r²SCAN+rVV10 predicts that orthorhombic Tl2BeF4(001) grown on orthorhombic Sb2S3(100) has a work of separation of 0.24 J/m², a shortest distance across of 2.95 Å and an interface dipole of -0.31 eV.